DFT results

1. Bi2Si2O7 [C2/m]: DFT-HSE06 unit cell volume (22 atoms) 306.6 Å³
2. hcp dysprosium [No. 194]: SCAN unit cell volume 62.02 Å³, number of atoms in the cell 2
3. orthorhombic NiPt₃Al₂ [No. 65]: DFT-r2SCAN unit cell volume (12 atoms) 164.9 Å³
4. pyrite-type palladium pernitride: SCAN+rVV10 unit cell volume 117.3 Å³, number of formula units Z 4
5. monoclinic Cs₂Pb₂STe₂ [No. 12]: MACE-MPA-0 (machine-learned potential) (remark: doubtful: it relaxed to a cell whose proportions differ from the given one's by over 8%) unit cell volume 651.9 Å³, number of formula units Z 2
6. orthorhombic Ru₂PtNiAl₄ [No. 25]: PET-OMat-S (machine-learned potential) unit cell volume (8 atoms) 107.5 Å³
7. cubic indium(III) arsenide [No. 205]: RPBE unit cell volume 456.2 Å³, number of atoms in the cell 16, volume per atom 28.51 Å³
8. BaMgAuZn [R3m]: DFT-PBEsol unit cell volume (hexagonal axes) 317.0 Å³, number of formula units Z 3
9. orthorhombic Mn₂PtNi [No. 47]: PET-OMat-S (machine-learned potential) unit cell volume 54.58 Å³, number of formula units Z 1
10. tetragonal PbHgS₂ [No. 123]: DFT-r2SCAN unit cell volume 94.99 Å³, number of formula units Z 1
11. trigonal MgZrTeO₆ [No. 149]: DFT-HSE06 unit cell volume 108.5 Å³, number of atoms in the cell 9
12. orthorhombic Ti₂GeSi₂ [No. 71]: TM unit cell volume 151.0 Å³, number of atoms in the cell 10, volume per atom 15.10 Å³
13. trigonal Nb₈CN₇ [No. 164]: SevenNet-0 (machine-learned potential) unit cell volume (16 atoms) 176.1 Å³
14. Y2CrSbO7 [Imma]: DFT-HSE06 unit cell volume 524.9 Å³, number of atoms in the cell 44
15. cubic barium hexafluorozirconate [No. 225]: DFT-r2SCAN unit cell volume 786.2 Å³, number of formula units Z 4, volume per atom 24.57 Å³
16. monoclinic Co₂V₂Se₃S₃ [No. 6]: MACE-MPA-0 (machine-learned potential) unit cell volume (10 atoms) 169.0 Å³
17. rhombohedral NiCoFe₄O₈ [No. 160]: r2SCAN+U unit cell volume (hexagonal axes, Z = 3) 448.6 Å³, volume per atom 10.68 Å³
18. tetragonal La₂Co₂GeSi [No. 99]: DFT-r2SCAN unit cell volume 122.9 Å³, number of formula units Z 1
19. wurtzite zinc(II) sulfide [No. 186]: DFT-r2SCAN unit cell volume (Z = 2) 78.35 Å³
20. tetragonal SrPtSb [No. 109]: r2SCAN+rVV10 unit cell volume 317.0 Å³, number of atoms in the cell 12
21. La5Sn3As [P63/mcm]: DFT-r2SCAN unit cell volume 590.6 Å³, number of formula units Z 2
22. tetragonal MgTl₂Se₄ [No. 111]: MS-B86bl unit cell volume (7 atoms) 216.7 Å³
23. Cd2Mg6S5Se3 [P3m1]: DFT-PBEsol unit cell volume 389.8 Å³, number of formula units Z 1, volume per atom 24.36 Å³
24. monoclinic C₁₆H₁₀ZnN₄S₄ [No. 5]: MACE-MPA-0+D3(BJ) (machine-learned potential) (remark: doubtful: it relaxed to a cell whose proportions differ from the given one's by over 8%) unit cell volume (70 atoms) 868.1 Å³
25. hexagonal Mg₅Hg₃ [No. 193]: DFT-r2SCAN unit cell volume 344.5 Å³, number of atoms in the cell 16
26. tetragonal MgZn₂O₃ [No. 139]: SevenNet-l3i5 (machine-learned potential) unit cell volume (12 atoms) 120.4 Å³
27. Li3AlSiO4(CO3) [P21/m]: DFT-HSE06 unit cell volume (Z = 2) 248.6 Å³
28. orthorhombic Y₃ReB₇ [No. 63]: DFT-r2SCAN unit cell volume (44 atoms) 523.6 Å³
29. Si [Ia-3]: PET-OMat-S (machine-learned potential) unit cell volume 294.7 Å³, number of atoms in the cell 16, volume per atom 18.42 Å³
30. orthorhombic barium tetrafluoroborate [No. 34]: DFT-r2SCAN unit cell volume 382.8 Å³, number of atoms in the cell 22, volume per atom 17.40 Å³
31. monoclinic Tl₃BiNp₂S₆ [No. 12]: r2SCAN+rVV10 unit cell volume (24 atoms) 650.6 Å³
32. orthorhombic VW₂B₃ [No. 63]: r2SCAN+D4 unit cell volume 235.7 Å³, number of formula units Z 4